Computed values

Within r2SCAN+rVV10, melt-quenched amorphous Ge46As5Sb19Te30 (remark: a learned potential made the glass) is found to have a phonon heat capacity C_v(500 K) in the harmonic approximation of 0.249 J/g·K and a phonon heat capacity C_v(600 K) in the harmonic approximation of 0.251 J/g·K. melt-quenched amorphous Ge29As38Se33 was studied in r2SCAN+rVV10 (remark: a learned potential made the glass), where its phonon heat capacity C_v(500 K) in the harmonic approximation equals 0.323 J/g·K and its phonon heat capacity C_v(600 K) in the harmonic approximation equals 0.325 J/g·K. Within r2SCAN+rVV10, melt-quenched amorphous Si48C18N6H28 (at.%, 1.951 g/cm3) (remark: a learned potential made the glass; the alloy has partly unmixed) is found to have a phonon heat capacity C_v(500 K) in the harmonic approximation of 1.10 J/g·K and a phonon heat capacity C_v(600 K) in the harmonic approximation of 1.17 J/g·K. amorphous Zr70Ti30 oxide was studied in r2SCAN+rVV10 (remark: a learned potential made the glass), where its phonon heat capacity C_v(500 K) in the harmonic approximation equals 0.604 J/g·K and its phonon heat capacity C_v(600 K) in the harmonic approximation equals 0.625 J/g·K. Within r2SCAN+rVV10, melt-quenched amorphous 62.4SnO2·30.1GeO2·7.5In2O3 (remark: a learned potential made the glass) is found to have a phonon heat capacity C_v(100 K) in the harmonic approximation of 0.167 J/g·K, a phonon heat capacity C_v(150 K) in the harmonic approximation of 0.248 J/g·K, a phonon heat capacity C_v(200 K) in the harmonic approximation of 0.312 J/g·K, a phonon heat capacity C_v(250 K) in the harmonic approximation of 0.361 J/g·K, a phonon heat capacity C_v(300 K) in the harmonic approximation of 0.398 J/g·K and a phonon heat capacity C_v(400 K) in the harmonic approximation of 0.446 J/g·K. Within r2SCAN+rVV10, melt-quenched amorphous 64.5SiO2-35.5Na2O (mol%) (remark: a learned potential made the glass; the cells have voids) is found to have a phonon heat capacity C_v(100 K) in the harmonic approximation of 0.380 J/g·K, a phonon heat capacity C_v(150 K) in the harmonic approximation of 0.550 J/g·K, a phonon heat capacity C_v(200 K) in the harmonic approximation of 0.675 J/g·K, a phonon heat capacity C_v(250 K) in the harmonic approximation of 0.773 J/g·K, a phonon heat capacity C_v(300 K) in the harmonic approximation of 0.850 J/g·K and a phonon heat capacity C_v(400 K) in the harmonic approximation of 0.962 J/g·K. Within r2SCAN+rVV10, melt-quenched amorphous (In2O3)0.695(SiO2)0.305 (remark: a learned potential made the glass) is found to have a phonon heat capacity C_v(500 K) in the harmonic approximation of 0.459 J/g·K and a phonon heat capacity C_v(600 K) in the harmonic approximation of 0.475 J/g·K. amorphous Si5Te49Se46 was studied in r2SCAN+rVV10 (remark: a learned potential made the glass), where its phonon heat capacity C_v(500 K) in the harmonic approximation equals 0.245 J/g·K and its phonon heat capacity C_v(600 K) in the harmonic approximation equals 0.246 J/g·K.